Computed values

| Formula | Space group | Theory | Remark | Result |
|---|---|---|---|---|
| tetragonal Ba$_{3}$Fe$_{2}$O$_{6}$ | #139 | r2SCAN | - | unit-cell volume (22 atoms) 341.9 Å³ |
| orthorhombic NiCu | #65 | MEAM (force field) | - | volume of the conventional unit cell (4 atoms) 45.57 Å³ |
| orthorhombic BaPtSi$_{2}$ | #59 | r2SCAN | - | unit cell volume (Z = 2) 180.5 Å³ |
| rhombohedral Rb$_{3}$K$_{3}$TeS$_{2}$Se$_{3}$ | #146 | r2SCAN | - | cell volume (hexagonal axes, 36 atoms) 1340 Å³ |
| rhombohedral AuGaO$_{2}$ | #166 | HSEsol | - | cell volume (hexagonal axes, 12 atoms) 140.3 Å³; volume per atom 11.69 Å³ |
| tetragonal MgCrO$_{4}$ | #141 | r2SCAN | - | conventional cell volume 270.0 Å³; number of atoms in the cell 24 |
| tetragonal NaSr$_{2}$Nb$_{3}$O$_{10}$ | #123 | PBEsol | - | cell volume V (Z = 1) 229.5 Å³ |
| 4H-NbSe$_{2}$ | - | r2SCAN+rVV10 | - | unit cell volume 268.9 Å³; number of atoms in the cell 12; volume per atom 22.41 Å³ |
| SnSiO4 | Cmmm | PET-OMAD-S+D3(BJ) (machine-learned potential) | - | unit cell volume 117.7 Å³; number of formula units Z 2; volume per atom 9.808 Å³ |
| tetragonal Ta$_{3}$SbS$_{10}$ | #99 | MACE-MPA-0 (machine-learned potential) | - | conventional cell volume 541.4 Å³; number of formula units Z 1 |
| tetragonal Cs$_{4}$LiCl$_{5}$ | #83 | r2SCAN+rVV10 | - | unit cell volume 322.8 Å³; number of formula units Z 1 |
| orthorhombic Cu$_{2}$WO$_{4}$ | #42 | HSE06 | - | conventional cell volume 373.0 Å³; number of formula units Z 4 |
| monoclinic SiSeS | #14 | B3LYP | - | cell volume V 565.6 Å³; number of atoms in the cell 12 |
| trigonal Hf$_{3}$S$_{5}$Te | #157 | vdW-DF-C09 | - | conventional cell volume (9 atoms) 206.6 Å³; volume per atom 22.96 Å³ |
| orthorhombic Rb$_{4}$BiAsSb$_{4}$ | #42 | PBEsol | doubtful: it relaxed to a cell whose proportions differ from the given one's by over 8% | volume of the unit cell (40 atoms) 1578 Å³ |
| trigonal Sn$_{3}$BiSbSe$_{6}$ | #149 | r2SCAN | - | volume of the conventional unit cell (11 atoms) 323.2 Å³ |